First-principles data

orthorhombic Fe3MnB2 (Fmm2) by HSE → N(E) within ~0.2 eV of EF 0.317 states/eV per atom, spin polarization P close to the Fermi level -22.84 %, largest local magnetic moment (spin contribution) 3.303 μB